* Al2In2N2PAs (Pmm2): DFT-HSE06 conventional cell volume (8 atoms) 141.4 Å³
* lithium metatantalate (LiTaO$_3$) (P2$_1$/c): PET-MAD-S 1.6 (machine-learned potential) cell volume 479.7 Å³, number of formula units Z 8, volume per atom 11.99 Å³
* Mg1 O2 Zn1 (P3m1): PET-MAD-S 1.6 (machine-learned potential) volume of the conventional unit cell (4 atoms) 47.16 Å³
* K6 O1 Se2 (P$\bar{3}$m1): r2SCAN+rVV10 cell volume V (Z = 1) 250.7 Å³
* AgIn5S8 (P-42m): PET-MAD-S 1.6 (machine-learned potential) unit-cell volume 361.3 Å³, number of atoms in the cell 14
* BaSrZnWO6 (F-43m): TM unit cell volume 522.6 Å³, number of atoms in the cell 40
* ZrNAt (Pmmn): vdW-DF2 unit-cell volume (Z = 2) 166.8 Å³
* Ba1 Hf1 O8 Rb2 Si2 (P$\bar{3}$m1): DFT-HSE06 unit-cell volume (14 atoms) 208.6 Å³
* Hf6ZnAg5 (Cmm2): DFT-PBEsol conventional cell volume 447.8 Å³, number of atoms in the cell 24
* lithium hexachlorozirconate (Li$_2$ZrCl$_6$) (R$\bar{3}$): optB88-vdW unit cell volume (hexagonal axes) 601.8 Å³, number of formula units Z 3
* hcp Pb (P63/mmc): WC unit cell volume (2 atoms) 61.29 Å³
* CsHS (P21/m): DFT-r2SCAN volume of the conventional unit cell (Z = 2) 186.9 Å³
* Cr1 Ga2 Rh3 (P$\bar{3}$m1): DFT-r2SCAN conventional cell volume (6 atoms) 81.78 Å³, volume per atom 13.63 Å³
* Sr2TeI2 (P-3m1): HSE06+D3 unit cell volume (Z = 1) 215.7 Å³, volume per atom 43.13 Å³
* Hf2 O6 Th1 (C2/m): DFT-HSE06 volume of the unit cell 261.4 Å³, number of formula units Z 2, volume per atom 14.52 Å³
* stannic sulfide (SnS$_2$) (I$\bar{4}$2d): PET-OMat-S (machine-learned potential) cell volume (12 atoms) 370.8 Å³, volume per atom 30.90 Å³
* Ag2 Nb1 P2 S8 (Pnma): optB86b-vdW volume of the unit cell (Z = 8) 2188 Å³
* Ge1 Si2 (P3m1): PET-OMat-S (machine-learned potential) cell volume (12 atoms) 257.2 Å³, volume per atom 21.43 Å³
* As1 Au3 Bi1 Na2 Rb1 (R3m): DFT-HSE06 volume of the conventional unit cell (hexagonal axes, Z = 3) 648.4 Å³
* cubic sodium metaniobate: AFQMC cell volume (5 atoms) 61.02 Å³, volume per atom 12.20 Å³
* Ag2 F10 Mg1 Zn3 (Cm): DFT-HSE06 volume of the conventional unit cell 422.6 Å³, number of atoms in the cell 32
* Hg4SSe2Te (R3m): DFT-PBEsol unit cell volume (hexagonal axes) 706.7 Å³, number of formula units Z 3
* Au1 Cu4 Zr1 (F$\bar{4}$3m): SevenNet-0 (machine-learned potential) unit cell volume (Z = 4) 342.9 Å³
* Ag1 Pd1 Sr2 (Fm$\bar{3}$m): PET-MAD-S 1.6 (machine-learned potential) conventional cell volume 434.9 Å³, number of formula units Z 4, volume per atom 27.18 Å³